Compound, Space group, Functional, Remark, Result
BaCu₃Al₂, Cmcm, r2SCAN meta-GGA, -, unit cell volume (24 atoms) 446.6 Å³
BaCa₂Zn₃O₃S₃, R3, MACE-MPA-0 (machine-learned potential), -, cell volume (hexagonal axes) 684.2 Å³; number of formula units Z 3
MnAl, C2/m, r2SCAN meta-GGA, -, volume of the unit cell 447.0 Å³; number of formula units Z 16
RhCuAl₄, I422, PET-OMAD-S (machine-learned potential), -, unit cell volume (Z = 2) 178.2 Å³
TaMoRu₃Pt₃, P6̄m2, r2SCAN meta-GGA, -, cell volume V 117.7 Å³; number of formula units Z 1
La₂Pt, R3̄m, vdW-DF3-opt1, -, "unit cell volume (hexagonal axes, 9 atoms) 276.4 Å³"
Al₂BN₃, P6₃mc, SevenNet-l3i5 (machine-learned potential), -, volume of the conventional unit cell 109.8 Å³; number of atoms in the cell 12
LiCa₃OsO₆, R3̄c, optB88-vdW, -, volume of the unit cell (hexagonal axes) 800.6 Å³; number of atoms in the cell 66
Ag2ZnSiS2Te2, C2, r2SCAN+SOC, -, unit cell volume 397.1 Å³; number of atoms in the cell 16; volume per atom 24.82 Å³
Rb3VO4, Cc, r2SCAN meta-GGA, -, unit cell volume (Z = 4) 643.2 Å³
La₃Ni₂, I4/mmm, DFT (PBEsol), -, cell volume V 241.9 Å³; number of atoms in the cell 10
CsCl-type AuZn, -, r2SCAN meta-GGA, -, unit cell volume (2 atoms) 31.20 Å³
Sc2RuMg2, I4/mmm, PET-OMat-S (machine-learned potential), -, volume of the conventional unit cell 208.7 Å³; number of formula units Z 2
CaMg₄Y, P6̄m2, DFT (PBEsol), -, volume of the unit cell (12 atoms) 315.9 Å³
Li3IrO4, Cmmm, r2SCAN meta-GGA, not the ground state, conventional cell volume 143.8 Å³; number of formula units Z 2; volume per atom 8.988 Å³
InAl₂P₃, P3m1, revPBE, -, volume of the conventional unit cell 137.9 Å³; number of atoms in the cell 6